| Compound | Symmetry | Case | Functional | Result |
|---|---|---|---|---|
| CrNaRb2Br6 | Fm-3m | - | r2SCAN+U+rVV10 | heat of formation -1.6 eV per atom |
| InAgSe2 | R-3m | magnesium substituting for silver (Mg_Ag), 1 in 7 | HSE06 | theoretical HOMO-LUMO gap 0.000 eV |
| MgIn2Ga | P4/mmm | - | r2SCAN | 4p-projected electron count per Ga site in the occupied bands 2.1; occupied Ga 4p band centre relative to E_F -3.35 eV |
| Ba2Ag3Se2S2 | I4/mmm | (100) surface, 9.5 Å film | BEEF-vdW | workfunction 5.1 eV |
| C7H6FNS | P-1 | - | r2SCAN | r2SCAN band gap without spin-orbit coupling 2.21 eV |
| NaTa0.25Nb0.75O3/SrTiO3 heterojunction, pseudomorphic on La0.5Y0.5Ga0.25Sc0.75O3(001) | - | - | a dielectric-dependent hybrid + spin-orbit coupling | valence band discontinuity ΔE_v (positive if higher in NaTa0.25Nb0.75O3) -0.245 eV; theoretical band gap of NaTa0.25Nb0.75O3 3.33 eV; theoretical band gap of SrTiO3 3.40 eV |
| wolframite-type GaTaO4 | P2/c | - | r2SCAN + spin-orbit coupling | valence-band spin splitting 0.00 meV; valence-band spin-splitting constant 0.00 eV Å; spin-splitting energy ΔE (CB) 0.00 meV; conduction-band spin-splitting coefficient α 0.00 eV Å |
| AuCa2Sr | Cmcm | - | r2SCAN | slope of ln(magnetic moment) vs. ln(volume) -2.34; bulk modulus under hydrostatic loading 22.3 GPa |
| Y2RuCuC | P4/mmm | - | r2SCAN | theoretical energy gap 0.0 eV |
| Li5ReN4 | Pmmn | holes | HSE06 + spin-orbit coupling | thermoelectric power (TEP) at 600 K with doping of 1e+18 per cubic centimetre 776 μV K⁻¹; thermoelectric power (TEP) at 600 K with doping of 1e+19 per cubic centimetre 578 μV K⁻¹; thermoelectric power (TEP) at 600 K with doping of 1e+20 per cubic centimetre 381 μV K⁻¹; thermoelectric power (TEP) at 600 K with doping of 1e+21 per cubic centimetre 190 μV K⁻¹ |
| NiNb5 | Cmmm | +2% biaxial strain in the (001) plane | WC | theoretical energy gap 0.0 eV |
| Sn3FeSe | Pm-3m | - | r2SCAN | V/N 23 Å3/atom |
| CuGeAsTe | R3m | - | HSE06+D3 | theoretical energy gap 0.0 eV |
| TaHf2S3Te3 | P3m1 | - | rVV10 | bulk elastic modulus 35 GPa |
| CsLiFe2Cl6 | P1 | - | r2SCAN+U+rVV10 | net magnetic moment μ 0.0 μ_B/atom |
| MoTl2O4 | C2 | - | r2SCAN+rVV10 | Fröhlich coupling constant for holes 4.67; binding energy of the large hole polaron 124.5 meV; hole large-polaron effective mass 4.109 m_0; static dielectric constant used in the polaron calculation 17.6; mode-averaged longitudinal polar-optical phonon energy 25 meV |